According to PET-OMAD-S (machine-learned potential), CsCuF6 (No. 148) (+1.5% biaxial strain in the (10-10) plane) has an energy relative to the unstrained cell of 0.683 meV/atom and a mean in-plane stress, positive in tension of 0.422 GPa. At the PET-OMat-S (machine-learned potential) level, V3Pd2Pt (P4/mmm) (+2.4% uniaxial strain along [110]) shows an energy relative to the unstrained cell of 3.729 meV/atom and a uniaxial stress, positive in tension of 3.524 GPa. According to SevenNet-0 (machine-learned potential), TiPtNiZn (No. 119) (-1.5% uniaxial strain along [100]) has an energy relative to the unstrained cell of 0.562 meV/atom and a uniaxial stress, positive in tension of -0.869 GPa. According to DFT (LDA), Al2CO (No. 115) (+2% biaxial strain in the (001) plane, other dimensions held) has an energy relative to the unstrained cell of 10.66 meV/atom and a mean in-plane stress, positive in tension of 7.883 GPa.